Task: estimate the r2SCAN+rVV10 result for the (0 1 0) face of Cu₂SnTe₃ (space group Imm2, No. 44) (top layer Te, then Cu).
Answer: displacement of surface tellurium atoms away from the middle of the slab 0.10 Å

Task: estimate the MACE-MPA-0 (machine-learned potential) result for AuC₂Nb₄S (space group P6̄m2, No. 187).
Answer: K0 163 GPa

Q: What does MACE-MPA-0 (machine-learned potential) give for L12 Fe₃Pt (space group Pm3̄m, No. 221) (-3% (111) biaxial strain)?
A: The wavenumber of the lowest-lying optical phonon at the Brillouin zone centre (negative if imaginary) is 137.0 cm-1.

Task: estimate the r²SCAN result for KBiSn2O6 (space group P4mm).
Answer: wavenumber of the lowest-lying optical phonon at the Brillouin zone centre (negative if imaginary) -53.95 cm-1

Task: estimate the r²SCAN result for LaNbO₆Te (space group P1̄, No. 2).
Answer: nearest-neighbour Nb–O distance 1.77 Å, nearest-neighbour Te–O distance 1.87 Å and nearest-neighbour La–O distance 2.42 Å

Task: estimate the r²SCAN result for CMo₂PrSi₂ (space group P4/mmm, No. 123).
Answer: n(C 2p) per atom summed over filled states 3.1 and occupied C 2p band center relative to the Fermi level -4.28 eV

Q: What does r2SCAN+U give for CaCo₅O₁₀ (space group C2/c, No. 15)?
A: The V/N is 11.7 Å³ per atom.

Task: estimate the TPSS result for A-type Lu2O3 (space group P-3m1).
Answer: electron band mass 0.29 m_0

Task: estimate the r²SCAN result for HfLi₂Rb₂S₄ (space group C2/m, No. 12).
Answer: energy separation between the two highest valence bands 0.07 eV

Q: What does r2SCAN with HSE06 band edges give for interstitial Lu in LuNbO4 (space group P2/c) (in the growth that favours it most)?
A: The energy of formation for net charge +3 with the electron chemical potential at the VBM is -5.65 eV, the energy of formation for net charge +2 with the electron chemical potential at the VBM is -2.26 eV, the energy of formation for net charge +1 with the electron chemical potential at the VBM is 1.50 eV and the energy of formation for net charge 0 with the electron chemical potential at the VBM is 5.47 eV.

Task: estimate the r²SCAN result for 119Sn Mössbauer spectroscopy of NbSn₂V₅ (space group P4̄m2, No. 115).
Answer: isomer shift at Sn nuclei (CaSnO₃ or SnO₂ standard) 1.43 mm/s

Q: What does r²SCAN give for a neutral indium interstitial in Ga₃InSe₄Te₂ (space group Cm, No. 8) (periodic cell with 30 atoms)?
A: The maximum host-atom displacement is 0.419 Å.